First-principles data

Formula, Space group, Functional, Remark, Magnetic moment per formula unit [μB]
CoCu5, C2/m, optB88-vdW, other calculations of this phase find no net moment, 1.41